Computed values

compound & space group & theory & powder SHG coefficient [pm/V] & maximum SHG coefficient d for parallel pump and harmonic polarizations [pm/V] & real part of the refractive index & Miller coefficient [pm/V] \\
\hline
GeAs4S8 & F-43m & r²SCAN & 16.0 & 21.8 & 3.224 & 0.019 \\